Rb2USi4O12 (P-1) was studied in r2SCAN+rVV10, where its magnetic moment per formula unit equals 0.00 μB.
Within rev-vdW-DF2, Li5PSe4Cl2 (Cm, no. 8) is found to have a magnetic moment per formula unit of 0.00 μB.
Co2ZrWO8 (Amm2, no. 38) was studied in r2SCAN+rVV10 (remark: not the ground state), where its magnetic moment per formula unit equals 8.00 μB.
Sr2NiPd4As3 (P-4m2, no. 115) was studied in r2SCAN, where its magnetic moment per formula unit equals 0.00 μB.
Within r2SCAN, Th5Pt4Cd (P4/mbm, no. 127) is found to have a magnetic moment per formula unit of 0.00 μB.
Within r2SCAN+U, BaSr2CoO5 (I4/mcm, no. 140) is found to have a magnetic moment per formula unit of 0.00 μB.
Within r2SCAN, Ca5Ni16H19 (P4/mmm, no. 123) is found to have a magnetic moment per formula unit of 5.95 μB.
SrBi2O4 (C2/m, no. 12) was studied in HSE06, where its magnetic moment per formula unit equals 0.00 μB.
Within PBEsol+SOC, Ti2Fe3Pt4 (C2/m, no. 12) is found to have a magnetic moment per formula unit of 7.39 μB.
Within r2SCAN, Ba2Cu3P4 (Ibam, no. 72) is found to have a magnetic moment per formula unit of 0.00 μB.
TiCr2NbO8 (C222, no. 21) was studied in v2-sregTM (remark: another spin order may be lower), where its magnetic moment per formula unit equals 5.00 μB.
Within r2SCAN+U, YMo3(BO3)4 (R32, no. 155) (remark: the magnetic order is undecided) is found to have a magnetic moment per formula unit of 0.00 μB.
Sc6CoIr5 (Cmmm, no. 65) was studied in r2SCAN, where its magnetic moment per formula unit equals 0.43 μB.
Fe3PdAs8 (P2/m, no. 10) was studied in r2SCAN, where its magnetic moment per formula unit equals 0.15 μB.
Within LDA+SOC, MnCo2Ni9 (P4/mmm, no. 123) is found to have a magnetic moment per formula unit of 11.95 μB.
Within HSE06, orthorhombic perovskite TbFeO3 (remark: 4f moments left out) is found to have a magnetic moment per formula unit of 0.00 μB.
MgNi2Bi4 (Cmcm, no. 63) was studied in r2SCAN+rVV10, where its magnetic moment per formula unit equals 0.00 μB.
Within vdW-DF2, delafossite CuFeO2 (remark: in its own antiferromagnetic order) is found to have a magnetic moment per formula unit of 0.00 μB.
Within r2SCAN, CsAs2S3 (Pmmn, no. 59) is found to have a magnetic moment per formula unit of 0.00 μB.
K5ZnP2 (R-3m, no. 166) was studied in r2SCAN, where its magnetic moment per formula unit equals 0.00 μB.
Within r2SCAN+rVV10, Sm2Ti2O5S2 (I4/mmm, no. 139) (remark: 4f moments left out) is found to have a magnetic moment per formula unit of 0.00 μB.
Within HSE06, CaMn2Sb2 (I4_1md, no. 109) is found to have a magnetic moment per formula unit of 0.00 μB.
Fe6PtPdNi2 (P4mm) was studied in HSE06 (remark: another spin order may be lower), where its magnetic moment per formula unit equals 20.70 μB.
Ti2NiAl (I4/mmm, no. 139) was studied in r2SCAN, where its magnetic moment per formula unit equals 0.00 μB.
MnAu14In (Amm2) was studied in r2SCAN, where its magnetic moment per formula unit equals 0.00 μB.
Within r2SCAN, LiPuS2 (R-3m, no. 166) is found to have a magnetic moment per formula unit of 5.0 μB.
D019 Mn3Sn was studied in HSE06 (remark: other calculations of this phase find no net moment), where its magnetic moment per formula unit equals 12.64 μB.
Within HSE03, TaFeIrNi (Pmmm, no. 47) is found to have a magnetic moment per formula unit of 1.96 μB.
LaCd2 (Imma, no. 74) was studied in r2SCAN, where its magnetic moment per formula unit equals 0.00 μB.
Within r2SCAN, FeSi53 (F-43m, no. 216) is found to have a magnetic moment per formula unit of 0.00 μB.
Within HSE06, CuTi4AlSe8 (F-43m, no. 216) (remark: another spin order may be lower) is found to have a magnetic moment per formula unit of 3.93 μB.
SrLa2MnO6 (Pmmn, no. 59) was studied in r2SCAN+U, where its magnetic moment per formula unit equals 0.00 μB.